Formula; Space group; Functional; Result
monoclinic C20H14N2O2; P2_1/c; r²SCAN+rVV10; "nearest-neighbour H–O distance 0.98 Å; nearest-neighbour C–H distance 1.08 Å; nearest-neighbour C–N distance 1.33 Å; distance between nearest carbon atoms 1.34 Å; nearest-neighbour C–O distance 1.35 Å"
Rb2PbHgCl6; R-3; r²SCAN+rVV10; "nearest-neighbour Hg–Cl distance 2.66 Å; nearest-neighbour Pb–Cl distance 2.83 Å; nearest-neighbour Rb–Cl distance 3.27 Å"
Pd8GaGe2; C2/m; r²SCAN; "nearest-neighbour Pd–Ge distance 2.44 Å; nearest-neighbour Pd–Ga distance 2.54 Å"
orthorhombic CuP4Se4I; Cmce; r²SCAN+rVV10; "distance between nearest phosphorus atoms 2.21 Å; nearest-neighbour Cu–P distance 2.23 Å; nearest-neighbour P–Se distance 2.26 Å; nearest-neighbour Cu–I distance 2.62 Å"